First-principles data

With r2SCAN, harmonic, at constant volume, we obtain for TiNbRu2 (Pm-3m) a harmonic heat capacity at 298 K by r2SCAN of 93.6 J/(mol K).
Calculations on Nb2ReB2 (P4/mbm) with r2SCAN, harmonic, at constant volume yield a harmonic heat capacity at 298 K by r2SCAN of 98.0 J/(mol K).
With r2SCAN, harmonic, at constant volume, we obtain for Cu2HgO4 (I41/a) a harmonic heat capacity at 298 K by r2SCAN of 135.1 J/(mol K).
With r2SCAN, harmonic, at constant volume, we obtain for Cu3BS4 (I-42m) a harmonic heat capacity at 298 K by r2SCAN of 168.8 J/(mol K).
Calculations on AgCu2AsS4 (I-42m) with r2SCAN, harmonic, at constant volume yield a harmonic heat capacity at 298 K by r2SCAN of 183.2 J/(mol K).
When BeAl2O4 (chrysoberyl, Pnma) is measured, the heat capacity is 105.38 J/(mol K) (298 K). With r2SCAN, harmonic, at constant volume, we obtain for BeAl2O4 (Fd-3m) a harmonic heat capacity at 298 K by r2SCAN of 105.0 J/(mol K).
With r2SCAN, harmonic, at constant volume, we obtain for Sr3Ta6Si4O26 (P-62m) a harmonic heat capacity at 298 K by r2SCAN of 702 J/(mol K).
Calculations on BeTe (F-43m) with r2SCAN, harmonic, at constant volume yield a harmonic heat capacity at 298 K by r2SCAN of 41.4 J/(mol K).
Calculations on Y3AlO6 (Cmc21) with r2SCAN, harmonic, at constant volume yield a harmonic heat capacity at 298 K by r2SCAN of 189 J/(mol K).
Calculations on NiHf6N4 (Cmcm) with r2SCAN, harmonic, at constant volume yield a harmonic heat capacity at 298 K by r2SCAN of 231 J/(mol K).
With r2SCAN+rVV10, harmonic, at constant volume, we obtain for ordered Mg0.25Hg0.5Cd0.25Se (I-42m) a harmonic heat capacity at 298 K by r2SCAN of 47.8 J/(mol K).
With r2SCAN, harmonic, at constant volume, we obtain for Rb2Ir2PtGe3 (Cmcm) a harmonic heat capacity at 298 K by r2SCAN of 190.4 J/(mol K).
With r2SCAN, harmonic, at constant volume, we obtain for Ag6Pb3ZnFe2S12 (I-4) a harmonic heat capacity at 298 K by r2SCAN of 562 J/(mol K).
With r2SCAN+rVV10, harmonic, at constant volume, we obtain for TmScRh2Te2 (P-4m2) (element: Te) a harmonic heat capacity at 298 K by r2SCAN of 142.8 J/(mol K).
With r2SCAN, harmonic, at constant volume, we obtain for Rb2WO4 (C2/m) a harmonic heat capacity at 298 K by r2SCAN of 141.4 J/(mol K).
Calculations on ScNiBC (P4/nmm) with r2SCAN, harmonic, at constant volume yield a harmonic heat capacity at 298 K by r2SCAN of 73.2 J/(mol K).
Calculations on ordered SiTe0.5S1.5 (C2) with r2SCAN+rVV10, harmonic, at constant volume yield a harmonic heat capacity at 298 K by r2SCAN of 63.0 J/(mol K).
Calculations on BaMg2Sb2 (P-3m1) with r2SCAN, harmonic, at constant volume yield a harmonic heat capacity at 298 K by r2SCAN of 119.0 J/(mol K).
As measured, Ga2Se3 (α, F-43m) has a heat capacity of 116.3 J/(mol K) (298 K). Calculations on β-Ga2Se3 (Cc) with r2SCAN, harmonic, at constant volume yield a harmonic heat capacity at 298 K by r2SCAN of 117.5 J/(mol K).
Calculations on Ba3Hf2O7 (I4/mmm) with r2SCAN, harmonic, at constant volume yield a harmonic heat capacity at 298 K by r2SCAN of 254 J/(mol K).
With r2SCAN, harmonic, at constant volume, we obtain for In6TeO12 (R-3) a harmonic heat capacity at 298 K by r2SCAN of 367 J/(mol K).
With r2SCAN+rVV10, harmonic, at constant volume, we obtain for Li4Sn (I4/m) a harmonic heat capacity at 298 K by r2SCAN of 109.5 J/(mol K).
Calculations on LiHf3H8 (Pm-3m) (element: H) with r2SCAN, harmonic, at constant volume yield a harmonic heat capacity at 298 K by r2SCAN of 118 J/(mol K).
Calculations on Hg3BeS4 (I-42m) with r2SCAN+rVV10, harmonic, at constant volume yield a harmonic heat capacity at 298 K by r2SCAN of 178.4 J/(mol K).
Calculations on CaTbScO4 (Pnma) with r2SCAN, harmonic, at constant volume yield a harmonic heat capacity at 298 K by r2SCAN of 140.0 J/(mol K).
Calculations on Ag6MnTaSe8 (F-43m) with r2SCAN, harmonic, at constant volume yield a harmonic heat capacity at 298 K by r2SCAN of 382 J/(mol K).
With r2SCAN, harmonic, at constant volume, we obtain for ZnTa2O6 (R3) a harmonic heat capacity at 298 K by r2SCAN of 171.9 J/(mol K).
Measurements on SrBr2 (P4/n) find a heat capacity of 18.01 cal/(mol K) (298 K). With r2SCAN, harmonic, at constant volume, we obtain for β-SrBr2 a harmonic heat capacity at 298 K by r2SCAN of 73.5 J/(mol K).
Calculations on K2ThCl6 (P-62m) with r2SCAN+rVV10, harmonic, at constant volume yield a harmonic heat capacity at 298 K by r2SCAN of 214.2 J/(mol K).
With r2SCAN, harmonic, at constant volume, we obtain for ThSi2-type YSi2 (I41/amd) a harmonic heat capacity at 298 K by r2SCAN of 67.2 J/(mol K).
Calculations on Sr6ScAl(BO3)6 (R-3) with r2SCAN, harmonic, at constant volume yield a harmonic heat capacity at 298 K by r2SCAN of 531 J/(mol K).
Calculations on Sn2GeSi (I-42d) with r2SCAN, harmonic, at constant volume yield a harmonic heat capacity at 298 K by r2SCAN of 92.0 J/(mol K).